Computed values

When Mn<sub>3</sub>CoSi<sub>4</sub> [R3] is calculated with r2SCAN+rVV10, the cell volume V (hexagonal axes) is 274.1 Å³ and the number of formula units Z is 3.
When tetragonal MnCuAs [P4/nmm] is calculated with r2SCAN+rVV10, the cell volume V (Z = 2) is 88.98 Å³.
We ran DFT (PBEsol) on MgIrGa [I4mm] and found that its volume of the conventional unit cell (Z = 2) is 90.22 Å³ and its volume per atom is 15.04 Å³.
When Ge<sub>3</sub>As<sub>2</sub>Se<sub>6</sub> [R-3m] is calculated with r2SCAN+rVV10, the unit cell volume (hexagonal axes) is 738.9 Å³, the number of formula units Z is 3 and the volume per atom is 22.39 Å³.